Calculations on GdLuSb2 (R-3m) with r2SCAN+rVV10 yield an energy above hull of 2 meV/atom, a cohesive energy of 4.90 eV/atom, a states at Fermi level of 0.12 per eV per atom, an unenhanced Sommerfeld coefficient of 1.16 mJ/(mol K²), a density of 8.26 g/cm³ and a formation energy with spin-orbit coupling of -1.288 eV/atom.
With r2SCAN+U+rVV10, we obtain for Rb3Ag2NiCl9 (P-3m1) an energy above hull of 32 meV/atom, a states at Fermi level of 0.25 per eV per atom, an unenhanced Sommerfeld coefficient of 8.8 mJ/(mol K²) and a density of 3.81 g/cm³.
Calculations on NiRh6Pt5 (Immm) with DFT-r2SCAN yield an energy above hull of 29 meV/atom, a cohesive energy of 5.50 eV/atom, a states at Fermi level of 1.38 per eV per atom, an unenhanced Sommerfeld coefficient of 39.0 mJ/(mol K²), a density of 16.08 g/cm³ and a formation energy with spin-orbit coupling of -0.028 eV/atom.
Calculations on tungsten(VI) dioxydiiodide (WO2I2) (P4/mmm) with r2SCAN+rVV10 yield an energy above hull of 24 meV/atom, a cohesive energy of 4.73 eV/atom, a states at Fermi level of 0.17 per eV per atom, an unenhanced Sommerfeld coefficient of 1.95 mJ/(mol K²), a density of 5.87 g/cm³ and a formation energy with spin-orbit coupling of -1.316 eV/atom. In the lab, WO2I2 (phase not stated) shows a density of 6.39 g/cm³.
Calculations on La2GdMg3Ir2Pd (Amm2) with DFT-r2SCAN yield an energy above hull of 3 meV/atom, a cohesive energy of 4.59 eV/atom, a states at Fermi level of 0.59 per eV per atom, an unenhanced Sommerfeld coefficient of 12.51 mJ/(mol K²), a density of 8.28 g/cm³ and a formation energy with spin-orbit coupling of -0.649 eV/atom.
Calculations on PdPtZn (I4mm) with DFT-r2SCAN yield an energy above hull of 7 meV/atom, a cohesive energy of 4.21 eV/atom, a states at Fermi level of 0.35 per eV per atom, an unenhanced Sommerfeld coefficient of 2.46 mJ/(mol K²), a density of 14.15 g/cm³ and a formation energy with spin-orbit coupling of -0.441 eV/atom.
With DFT-r2SCAN, we obtain for Ti2V2Zn (I4/mmm) an energy above hull of 13 meV/atom, a cohesive energy of 4.14 eV/atom, a states at Fermi level of 1.05 per eV per atom, an unenhanced Sommerfeld coefficient of 12.30 mJ/(mol K²) and a density of 5.78 g/cm³.
Calculations on Rb2USb3O12 (R-3m) with DFT-r2SCAN yield an energy above hull of 50 meV/atom, a cohesive energy of 4.68 eV/atom, a states at Fermi level of 0.36 per eV per atom, an unenhanced Sommerfeld coefficient of 15.5 mJ/(mol K²), a density of 5.51 g/cm³ and a formation energy with spin-orbit coupling of -1.986 eV/atom.
Calculations on Ba5PdAu (C2/c) with DFT-r2SCAN yield an energy above hull of 81 meV/atom, a cohesive energy of 2.89 eV/atom, a states at Fermi level of 0.53 per eV per atom, an unenhanced Sommerfeld coefficient of 8.75 mJ/(mol K²), a density of 4.64 g/cm³ and a formation energy with spin-orbit coupling of -0.359 eV/atom.
Calculations on BaCu2Sn2 (P4/nmm) with DFT-r2SCAN yield an energy above hull of 65 meV/atom, a cohesive energy of 3.62 eV/atom, a states at Fermi level of 0.44 per eV per atom, an unenhanced Sommerfeld coefficient of 5.15 mJ/(mol K²), a density of 7.09 g/cm³ and a formation energy with spin-orbit coupling of -0.352 eV/atom.
With DFT-r2SCAN, we obtain for U2CuSb4 (P-4m2) an energy above hull of 0.0 meV/atom, a cohesive energy of 4.11 eV/atom, a states at Fermi level of 0.56 per eV per atom, an unenhanced Sommerfeld coefficient of 9.24 mJ/(mol K²), a density of 9.49 g/cm³ and a formation energy with spin-orbit coupling of -0.528 eV/atom.
With DFT-r2SCAN, we obtain for PtGaSb (F-43m) an energy above hull of 139 meV/atom, a cohesive energy of 4.13 eV/atom, a states at Fermi level of 0.31 per eV per atom, an unenhanced Sommerfeld coefficient of 2.19 mJ/(mol K²), a density of 10.47 g/cm³ and a formation energy with spin-orbit coupling of -0.425 eV/atom.